DFT results

1. rhombohedral tricalcium tungstate (Ca3WO6) in R$\bar{3}$, rhombohedral: r²SCAN lattice vibrational entropy at 50 K 10 J/(mol K), lattice vibrational entropy at 100 K 41 J/(mol K), lattice vibrational entropy at 200 K 121 J/(mol K), lattice vibrational entropy at 298 K 191 J/(mol K), lattice vibrational entropy at 600 K 342 J/(mol K), lattice vibrational entropy at 1000 K 464 J/(mol K)